First-principles data

r²SCAN with HSE06 band edges predicts that an oxygen dopant on a nitrogen site in Mg2GaPN4 in Pmn21, No. 31 (Wyck. 2a, frac. coords. 0 0.66 0.67, most defect-favoring growth limit) has a defect formation energy E^f for a mid-gap Fermi level of 0.89 eV.
r²SCAN+rVV10 with HSE06 band edges gives a gallium-on-silver antisite in Ag2GaAlSe4 in I-4, No. 82 (Wyck. 2a, frac. coords. 0 0 0, most defect-favoring growth limit) (remark: further charges may be stable) a defect formation energy E^f for a mid-gap Fermi level of 1.36 eV.